CdPbPAs in I212121 by PET-OMAD-S (machine-learned potential) -> lowest optical phonon at the zone centre (negative if imaginary) 44.13 cm⁻¹, mean linear thermal expansion coefficient at 300 K 4.092 10⁻⁶/K, mean Grüneisen parameter at 300 K 0.437, heat capacity at constant pressure at 300 K 94.52 J/(mol K), entropy at 298.15 K 160.32 J/(mol K)
K8CaTe6 in I-42m by r2SCAN+rVV10 -> energy above hull 11 meV/atom, cohesive energy 2.90 eV/atom, states at Fermi level 0.28 per eV per atom, unenhanced Sommerfeld coefficient 9.8 mJ/(mol K²), density 3.40 g/cm³, formation energy with spin-orbit coupling -1.249 eV/atom
GaBN₂ in Cm, no. 8 by PET-OMAD-S (machine-learned potential) -> mean linear thermal expansion coefficient at 300 K 4.128 10⁻⁶/K, mean Grüneisen parameter at 300 K 1.107, heat capacity at constant pressure at 300 K 57.12 J/(mol K), entropy at 298.15 K 41.52 J/(mol K)
Zr2Mn3Si4 in P21/c by r2SCAN -> energy above hull 17 meV/atom, cohesive energy 5.04 eV/atom, states at Fermi level 0.50 per eV per atom, unenhanced Sommerfeld coefficient 10.71 mJ/(mol K²), density 5.73 g/cm³
MoCoPt₂ in Cmcm, no. 63 by PBEsol+DMFT -> electronic heat capacity coefficient γ 23.592 mJ/(mol K²)
Ba₄AgIn in C2/c, no. 15 by r2SCAN -> energy above hull 59 meV/atom, cohesive energy 2.50 eV/atom, states at Fermi level 0.86 per eV per atom, unenhanced Sommerfeld coefficient 12.18 mJ/(mol K²), density 4.51 g/cm³
VMn₂Pd₅ in Pbam, no. 55 by r2SCAN -> energy above hull 30 meV/atom, cohesive energy 4.35 eV/atom, states at Fermi level 0.65 per eV per atom, unenhanced Sommerfeld coefficient 12.24 mJ/(mol K²), density 9.75 g/cm³
Ag₄Te₂Se in C2/m, no. 12 by r2SCAN -> energy above hull 38 meV/atom, cohesive energy 2.71 eV/atom, states at Fermi level 0.15 per eV per atom, unenhanced Sommerfeld coefficient 2.52 mJ/(mol K²), density 7.51 g/cm³, formation energy with spin-orbit coupling -0.059 eV/atom